PBEsol+DMFT run on (101) Ag4CoSc5 surface in P4/mmm, tetragonal, film 9.6 angstroms in thickness finished: electronic heat capacity coefficient γ = 23.41 mJ/(mol K²)
PBEsol+DMFT run on RhTiCaP2 in I-4m2, tetragonal finished: electronic heat capacity coefficient γ = 14.405 mJ/(mol K²)
PBEsol+DMFT run on AlTi2N in R-3m, rhombohedral finished: electronic heat capacity coefficient γ = 5.452 mJ/(mol K²) [measured: AlTi2N (MAX phase, P63/mmc): Sommerfeld coefficient 5.92 mJ/(mol K²) (low-temperature heat capacity)]
PBEsol+DMFT run on Nb3Mn2Fe in P4/mmm finished: electronic heat capacity coefficient γ = 17.862 mJ/(mol K²)
PBEsol+DMFT run on ZnNi2CaSr in Imm2, orthorhombic finished: electronic heat capacity coefficient γ = 7.720 mJ/(mol K²)
PBEsol+DMFT run on V2NiS6 in C2/m, monoclinic finished: electronic heat capacity coefficient γ = 20.871 mJ/(mol K²)
PBEsol+DMFT run on SnIn2Pd4Sb in Pm, monoclinic finished: electronic heat capacity coefficient γ = 5.808 mJ/(mol K²)
PBEsol+DMFT run on Rh6W7 in R-3m, rhombohedral finished: electronic heat capacity coefficient γ = 31.80 mJ/(mol K²)
PBEsol+DMFT run on CaNi2O5 in Pmmn finished: electronic heat capacity coefficient γ = 57.184 mJ/(mol K²)
PBEsol+DMFT run on GaRh2Mo in I4/mmm, tetragonal finished: electronic heat capacity coefficient γ = 11.344 mJ/(mol K²)
PBEsol+DMFT run on Sc5RuPd4 in P4/mmm finished: electronic heat capacity coefficient γ = 12.45 mJ/(mol K²)
PBEsol+DMFT run on NiIrSe4 in C2/m, monoclinic finished: electronic heat capacity coefficient γ = 5.988 mJ/(mol K²)
PBEsol+DMFT run on NiWSrAs2 in I-4m2, tetragonal finished: electronic heat capacity coefficient γ = 9.110 mJ/(mol K²)
PBEsol+DMFT run on Ga2TiCd in P4/mmm, tetragonal finished: electronic heat capacity coefficient γ = 3.828 mJ/(mol K²)
PBEsol+DMFT run on AlHfNb in Imma, orthorhombic finished: electronic heat capacity coefficient γ = 6.870 mJ/(mol K²)
PBEsol+DMFT run on CoFe2Mn2 in Cm, monoclinic finished: electronic heat capacity coefficient γ = 38.985 mJ/(mol K²)